| compound | space group | system | method | remark | result |
|---|---|---|---|---|---|
| CsK2Ho(PO4)2 | P-3m1 | Cs vacancy | r2SCAN with HSE06 band edges | further charges may be stable | ZPL energy for electron capture by the 0 charge state 5.23 eV; lattice reorganization energy λ (e⁻ capture, initial q = 0) 1.41 eV; avg. phonon energy (e⁻ capture at q = 0) 82 meV; lower limit on the Huang–Rhys factor for electron capture by a center of charge 0 17.2; classical barrier height E_b for radiationless electron capture at defect charge 0 2.59 eV; E_em (radiative e⁻ capture, initial charge 0) 3.82 eV |
| ZnBeGe2N4 | I-4 | Mn incorporated on the Zn sublattice | r2SCAN with HSE06 band edges | - | ZPL energy for electron capture by the +1 charge state 2.60 eV; lattice reorganization energy λ (e⁻ capture, initial q = +1) 0.58 eV; avg. phonon energy (e⁻ capture at q = +1) 78 meV; lower limit on the Huang–Rhys factor for electron capture by a center of charge +1 7.4; E_em (radiative e⁻ capture, initial charge +1) 2.02 eV |
| Ca3Si8P14 | P21/c | O incorporated on the P sublattice, crystallographic site 4e, x/a = 0.41, y/b = 0.1, z/c = 0.29 | r2SCAN with HSE06 band edges | - | ZPL energy for electron capture by the +1 charge state 0.92 eV; classical barrier height E_b for radiationless electron capture at defect charge +1 0.01 eV |
| DyMoO4Cl | C2/m | O-on-Cl antisite defect | r2SCAN with HSE06 band edges | - | no-phonon line energy for hole trapping by the defect in charge state -1 1.93 eV; classical barrier height E_b for nonradiative h⁺ capture at q = -1 0.07 eV |
| CaAl2O4 | P21/m | interstitial Al | r2SCAN with HSE06 band edges | - | ZPL energy for electron capture by the +3 charge state 3.72 eV; lattice reorganization energy λ (e⁻ capture, initial q = +3) 1.69 eV; avg. phonon energy (e⁻ capture at q = +3) 63 meV; lower limit on the Huang–Rhys factor for electron capture by a center of charge +3 26.8; classical barrier height E_b for radiationless electron capture at defect charge +3 0.61 eV; E_em (radiative e⁻ capture, initial charge +3) 2.03 eV |
| wurtzite beryllium selenide | - | Be self-interstitial | r2SCAN with HSE06 band edges | - | no-phonon line energy for hole trapping by the defect in charge state 0 2.42 eV; reorganization energy for hole capture by the q = 0 defect 1.82 eV; mean energy of the phonons coupled to hole capture by a centre of charge 0 36 meV; S (Huang–Rhys, lower bound) for h⁺ capture at q = 0 50.5; classical barrier height E_b for nonradiative h⁺ capture at q = 0 0.05 eV |
| CaAlO(BO3) | Ccc2 | Ce incorporated on the Ca sublattice | r2SCAN with HSE06 band edges | further charges may be stable | ZPL energy for electron capture by the +2 charge state 4.55 eV; lattice reorganization energy λ (e⁻ capture, initial q = +2) 1.13 eV; avg. phonon energy (e⁻ capture at q = +2) 85 meV; lower limit on the Huang–Rhys factor for electron capture by a center of charge +2 13.4; classical barrier height E_b for radiationless electron capture at defect charge +2 2.58 eV; E_em (radiative e⁻ capture, initial charge +2) 3.42 eV |
| CdGeAsP | I212121 | O incorporated on the As sublattice | r2SCAN with HSE06 band edges | - | no-phonon line energy for hole trapping by the defect in charge state 0 0.81 eV; reorganization energy for hole capture by the q = 0 defect 0.26 eV; mean energy of the phonons coupled to hole capture by a centre of charge 0 18 meV; S (Huang–Rhys, lower bound) for h⁺ capture at q = 0 14.4; classical barrier height E_b for nonradiative h⁺ capture at q = 0 0.28 eV; emission peak energy for radiative hole capture in charge state 0 0.55 eV |
| Li2SrGeS4 | I-42m | Na incorporated on the Sr sublattice | r2SCAN with HSE06 band edges | - | ZPL energy for electron capture by the 0 charge state 2.84 eV; lattice reorganization energy λ (e⁻ capture, initial q = 0) 0.73 eV; avg. phonon energy (e⁻ capture at q = 0) 33 meV; lower limit on the Huang–Rhys factor for electron capture by a center of charge 0 22.3; classical barrier height E_b for radiationless electron capture at defect charge 0 1.52 eV; E_em (radiative e⁻ capture, initial charge 0) 2.11 eV |
| gittinsite (CaZrSi2O7) | - | Si vacancy | r2SCAN with HSE06 band edges | - | ZPL energy for electron capture by the -3 charge state 3.49 eV; lattice reorganization energy λ (e⁻ capture, initial q = -3) 1.45 eV; avg. phonon energy (e⁻ capture at q = -3) 67 meV; lower limit on the Huang–Rhys factor for electron capture by a center of charge -3 21.7; classical barrier height E_b for radiationless electron capture at defect charge -3 0.72 eV; E_em (radiative e⁻ capture, initial charge -3) 2.04 eV |
| cuspidine-type Pr4Ga2O9 | - | Pr vacancy, crystallographic site 4e, x/a = 0.17, y/b = 0.62, z/c = 0.57 | r2SCAN with HSE06 band edges | further charges may be stable | ZPL energy for electron capture by the -1 charge state 3.20 eV; lattice reorganization energy λ (e⁻ capture, initial q = -1) 3.51 eV |
| ZnPtF6 | R-3 | Zn vacancy | r2SCAN with HSE06 band edges | further charges may be stable | ZPL energy for electron capture by the -1 charge state 2.04 eV; lattice reorganization energy λ (e⁻ capture, initial q = -1) 0.82 eV; avg. phonon energy (e⁻ capture at q = -1) 65 meV; lower limit on the Huang–Rhys factor for electron capture by a center of charge -1 12.7; classical barrier height E_b for radiationless electron capture at defect charge -1 0.46 eV; E_em (radiative e⁻ capture, initial charge -1) 1.23 eV |
| potassium metatitanate | Cmcm | Ta incorporated on the Ti sublattice | r2SCAN with HSE06 band edges | further charges may be stable | no-phonon line energy for hole trapping by the defect in charge state 0 3.78 eV; reorganization energy for hole capture by the q = 0 defect 1.01 eV; mean energy of the phonons coupled to hole capture by a centre of charge 0 73 meV; S (Huang–Rhys, lower bound) for h⁺ capture at q = 0 13.7; classical barrier height E_b for nonradiative h⁺ capture at q = 0 1.91 eV; emission peak energy for radiative hole capture in charge state 0 2.77 eV |
| Sr2InNbO6 | P21/c | F on O's site, site 4e at 0.26 0.73 0.46 | r2SCAN with HSE06 band edges | further charges may be stable | no-phonon line energy for hole trapping by the defect in charge state 0 4.25 eV; reorganization energy for hole capture by the q = 0 defect 0.97 eV; mean energy of the phonons coupled to hole capture by a centre of charge 0 77 meV; S (Huang–Rhys, lower bound) for h⁺ capture at q = 0 12.6; classical barrier height E_b for nonradiative h⁺ capture at q = 0 2.77 eV; emission peak energy for radiative hole capture in charge state 0 3.28 eV |
| InAlAs2 | R3m | As-on-Al antisite defect | r2SCAN+rVV10 with HSE06 band edges | - | ZPL energy for electron capture by the +1 charge state 0.89 eV; lattice reorganization energy λ (e⁻ capture, initial q = +1) 0.19 eV; avg. phonon energy (e⁻ capture at q = +1) 28 meV; lower limit on the Huang–Rhys factor for electron capture by a center of charge +1 6.7; classical barrier height E_b for radiationless electron capture at defect charge +1 0.66 eV; E_em (radiative e⁻ capture, initial charge +1) 0.70 eV |
| Ca6SnO8 | Fm-3m | interstitial H | r2SCAN with HSE06 band edges | - | no-phonon line energy for hole trapping by the defect in charge state -1 3.82 eV; reorganization energy for hole capture by the q = -1 defect 1.10 eV; mean energy of the phonons coupled to hole capture by a centre of charge -1 49 meV; S (Huang–Rhys, lower bound) for h⁺ capture at q = -1 22.7; classical barrier height E_b for nonradiative h⁺ capture at q = -1 1.66 eV; emission peak energy for radiative hole capture in charge state -1 2.71 eV |
| AlN | Fm-3m | N on Al's site | r2SCAN with HSE06 band edges | - | ZPL energy for electron capture by the -2 charge state 3.04 eV; lattice reorganization energy λ (e⁻ capture, initial q = -2) 1.08 eV; avg. phonon energy (e⁻ capture at q = -2) 142 meV; lower limit on the Huang–Rhys factor for electron capture by a center of charge -2 7.6; classical barrier height E_b for radiationless electron capture at defect charge -2 0.90 eV; E_em (radiative e⁻ capture, initial charge -2) 1.97 eV |
| wolframite-type scandium niobate | - | Zr incorporated on the Sc sublattice | r2SCAN with HSE06 band edges | further charges may be stable | no-phonon line energy for hole trapping by the defect in charge state 0 4.44 eV; reorganization energy for hole capture by the q = 0 defect 0.83 eV; mean energy of the phonons coupled to hole capture by a centre of charge 0 82 meV; S (Huang–Rhys, lower bound) for h⁺ capture at q = 0 10.1; classical barrier height E_b for nonradiative h⁺ capture at q = 0 3.93 eV; emission peak energy for radiative hole capture in charge state 0 3.61 eV |
| C15H15NO8 | P-1 | N vacancy | r2SCAN+rVV10 with HSE06 band edges | - | no-phonon line energy for hole trapping by the defect in charge state -1 2.92 eV; reorganization energy for hole capture by the q = -1 defect 0.39 eV; mean energy of the phonons coupled to hole capture by a centre of charge -1 98 meV; classical barrier height E_b for nonradiative h⁺ capture at q = -1 4.14 eV; emission peak energy for radiative hole capture in charge state -1 2.54 eV; emission FWHM at 300 K for hole capture in charge state -1 0.47 eV |
| tetragonal strontium stannate | I4/mcm | Sn vacancy | r2SCAN with HSE06 band edges | - | no-phonon line energy for hole trapping by the defect in charge state -1 1.78 eV; reorganization energy for hole capture by the q = -1 defect 1.30 eV |
| La3BeAlS7 | P63 | S vacancy, crystallographic site 6c, frac. coords. [0.11, 0.59, 0.28] | r2SCAN with HSE06 band edges | further charges may be stable | no-phonon line energy for hole trapping by the defect in charge state +1 2.25 eV; reorganization energy for hole capture by the q = +1 defect 0.62 eV; mean energy of the phonons coupled to hole capture by a centre of charge +1 33 meV; S (Huang–Rhys, lower bound) for h⁺ capture at q = +1 18.5; classical barrier height E_b for nonradiative h⁺ capture at q = +1 1.08 eV; emission peak energy for radiative hole capture in charge state +1 1.63 eV |
| Ca3AlP3 | Pnma | P on Al's site | r2SCAN with HSE06 band edges | - | ZPL energy for electron capture by the +1 charge state 0.84 eV; lattice reorganization energy λ (e⁻ capture, initial q = +1) 0.51 eV; avg. phonon energy (e⁻ capture at q = +1) 27 meV; lower limit on the Huang–Rhys factor for electron capture by a center of charge +1 18.8; classical barrier height E_b for radiationless electron capture at defect charge +1 0.05 eV |
| 2H-YCuO2 | P63/mmc | O vacancy | r2SCAN with HSE06 band edges | further charges may be stable | ZPL energy for electron capture by the +1 charge state 2.61 eV; lattice reorganization energy λ (e⁻ capture, initial q = +1) 0.79 eV; avg. phonon energy (e⁻ capture at q = +1) 33 meV; lower limit on the Huang–Rhys factor for electron capture by a center of charge +1 23.8; classical barrier height E_b for radiationless electron capture at defect charge +1 1.05 eV; E_em (radiative e⁻ capture, initial charge +1) 1.82 eV |
| Sr3SbBO3 | P63/mmc | Tb incorporated on the Sr sublattice, Wyck. 2b, frac. coords. 0 0 0.25 | r2SCAN with HSE06 band edges | further charges may be stable | no-phonon line energy for hole trapping by the defect in charge state 0 2.40 eV; reorganization energy for hole capture by the q = 0 defect 0.39 eV; mean energy of the phonons coupled to hole capture by a centre of charge 0 49 meV; S (Huang–Rhys, lower bound) for h⁺ capture at q = 0 8.0; classical barrier height E_b for nonradiative h⁺ capture at q = 0 2.58 eV; emission peak energy for radiative hole capture in charge state 0 2.01 eV |
| CaS3O10 | P21/c | Ca vacancy | r2SCAN with HSE06 band edges | further charges may be stable | ZPL energy for electron capture by the -1 charge state 4.41 eV; lattice reorganization energy λ (e⁻ capture, initial q = -1) 1.47 eV; avg. phonon energy (e⁻ capture at q = -1) 96 meV; lower limit on the Huang–Rhys factor for electron capture by a center of charge -1 15.4; classical barrier height E_b for radiationless electron capture at defect charge -1 1.48 eV; E_em (radiative e⁻ capture, initial charge -1) 2.95 eV |
| Ag2P3 | C2/m | Se incorporated on the P sublattice, 8j site at (0.17, 0.38, 0.68) | r2SCAN with HSE06 band edges | - | no-phonon line energy for hole trapping by the defect in charge state 0 0.81 eV; reorganization energy for hole capture by the q = 0 defect 0.25 eV; mean energy of the phonons coupled to hole capture by a centre of charge 0 23 meV; classical barrier height E_b for nonradiative h⁺ capture at q = 0 0.30 eV; emission peak energy for radiative hole capture in charge state 0 0.55 eV; emission FWHM at 300 K for hole capture in charge state 0 0.28 eV |
| CsLiHgS2 | Cmme | H at an interstitial site | r2SCAN+rVV10 with HSE06 band edges | further charges may be stable | no-phonon line energy for hole trapping by the defect in charge state -1 2.24 eV; reorganization energy for hole capture by the q = -1 defect 1.23 eV; emission peak energy for radiative hole capture in charge state -1 1.01 eV; emission FWHM at 300 K for hole capture in charge state -1 0.62 eV |
| Cd4Te3S | Pmn21 | Te vacancy, Wyckoff position 2a (0, 0.16, 0.62) | r2SCAN+rVV10 with HSE06 band edges | further charges may be stable | ZPL energy for electron capture by the +1 charge state 1.22 eV; lattice reorganization energy λ (e⁻ capture, initial q = +1) 0.70 eV; avg. phonon energy (e⁻ capture at q = +1) 12 meV; lower limit on the Huang–Rhys factor for electron capture by a center of charge +1 59.0; classical barrier height E_b for radiationless electron capture at defect charge +1 0.10 eV; E_em (radiative e⁻ capture, initial charge +1) 0.52 eV |
| niocalite (Ca7NbSi4O17F) | - | O vacancy, Wyckoff position 2a (0.64, 0.27, 0.18) | r2SCAN with HSE06 band edges | further charges may be stable | no-phonon line energy for hole trapping by the defect in charge state +1 3.34 eV; reorganization energy for hole capture by the q = +1 defect 1.57 eV; mean energy of the phonons coupled to hole capture by a centre of charge +1 61 meV; emission peak energy for radiative hole capture in charge state +1 1.77 eV; emission FWHM at 300 K for hole capture in charge state +1 0.80 eV |
| Ca3SbBO3 | P63/mmc | Sb-on-O antisite defect | r2SCAN with HSE06 band edges | further charges may be stable | no-phonon line energy for hole trapping by the defect in charge state -1 1.99 eV; reorganization energy for hole capture by the q = -1 defect 0.60 eV; mean energy of the phonons coupled to hole capture by a centre of charge -1 40 meV; S (Huang–Rhys, lower bound) for h⁺ capture at q = -1 15.3; emission peak energy for radiative hole capture in charge state -1 1.39 eV |
| K3Na2SnP3 | Cmce | Sn vacancy | r2SCAN+rVV10 with HSE06 band edges | further charges may be stable | ZPL energy for electron capture by the +1 charge state 0.97 eV; lattice reorganization energy λ (e⁻ capture, initial q = +1) 0.52 eV; avg. phonon energy (e⁻ capture at q = +1) 29 meV; lower limit on the Huang–Rhys factor for electron capture by a center of charge +1 18.1; classical barrier height E_b for radiationless electron capture at defect charge +1 0.10 eV; E_em (radiative e⁻ capture, initial charge +1) 0.45 eV |
| double perovskite Ba2MgMoO6 | - | O vacancy | r2SCAN with HSE06 band edges | further charges may be stable | no-phonon line energy for hole trapping by the defect in charge state +1 2.48 eV; reorganization energy for hole capture by the q = +1 defect 0.91 eV; mean energy of the phonons coupled to hole capture by a centre of charge +1 72 meV; S (Huang–Rhys, lower bound) for h⁺ capture at q = +1 12.8; classical barrier height E_b for nonradiative h⁺ capture at q = +1 0.67 eV; emission peak energy for radiative hole capture in charge state +1 1.57 eV |